revTPSS run on rhombohedral CdSnAs2 (R-3m) finished: cell volume V (hexagonal axes) = 269.5 Å³, number of formula units Z = 3, volume per atom = 22.45 Å³